## P63/mmc Nd(0001) on Fm-3m CaF2(111)
r²SCAN+rVV10 results
remark: this method failed a lab check: work of separation
work of separation per unit area: 0.865 J/m2